Calculated properties

| formula | symmetry | system | theory | remark | result |
|---|---|---|---|---|---|
| BaZrO3(110) on top of ZnSnAs2(101), fit 3 | - | - | r²SCAN+rVV10 | - | work of separation 0.747 J/m²; shortest distance across 1.94 Å; interface dipole -0.843 eV |
| ordered GeTe0.5Se0.5 | R-3m | - | r²SCAN with spin–orbit coupling | The undoped crystal's own electrons and holes change the coefficient by 10 μV/K or more up to 10¹⁸ per cm³ at 600 K and up to 10¹⁹ at 900 K, and the second set's often at heavier doping and lower temperature too. Those values hang on the gap, and on giving electrons and holes the same relaxation time. r2SCAN usually makes a gap too narrow. HSE06 gives these bands a gap of 0.44 eV | undoped conductivity over relaxation time (300 K) 0.068 ×10¹⁸ per Ω m s; undoped conductivity over relaxation time (600 K) 1.3 ×10¹⁸ per Ω m s; undoped conductivity over relaxation time (900 K) 5.5 ×10¹⁸ per Ω m s |
| caesium tetrafluoroberyllate | Pnma | - | r²SCAN | - | electrons per atom (filled shells, Cs 5p) 5.9; band centre from the valence band top (filled shells, Cs 5p) -4.47 eV; electrons per atom (filled shells, F 2p) 5.7; band centre from the valence band top (filled shells, F 2p) -1.01 eV |
| N5P3Pt4 | R3 | - | HSE06 | - | volume 11.4 Å³ per atom |
| GaNi2Zn | P4/mmm | - | PET-OMat-S (machine-learned potential) | - | lowest optical phonon at the zone centre (negative if imaginary) 143.8 cm⁻¹ |
| ordered Ba0.5Sr1.5Si | Pmc21 | - | r²SCAN | - | formation energy -0.47 eV per atom |
| calcium metatantalate | Pm-3 | n-type conduction | HSE06 with spin–orbit coupling | - | Seebeck coefficient at 900 K (doping 1e+18 per cm³) -679 μV/K; Seebeck coefficient at 900 K (doping 1e+19 per cm³) -482 μV/K; Seebeck coefficient at 900 K (doping 1e+20 per cm³) -289 μV/K; Seebeck coefficient at 900 K (doping 1e+21 per cm³) -128 μV/K |
| CoMgO12P4(11-1) surface | C2/c | top layer O (out of P2O2), then P, O, O, O and 2 O, from the bulk band edges | r²SCAN+U | - | surface ionization energy 8.89 eV |